DFT results

Task: estimate the r²SCAN result for Ba2Sr2PdAu2 [C2/m].
Answer: magnitude of the Sr quadrupole coupling constant 36.7 MHz, highest nuclear quadrupole resonance frequency of strontium 6.06 MHz, Pd-site Vzz -2.86 ×10²¹ V/m², Pd-site field-gradient asymmetry parameter 0.60, magnitude of the Pd quadrupole coupling constant 45.7 MHz and highest nuclear quadrupole resonance frequency of palladium 12.9 MHz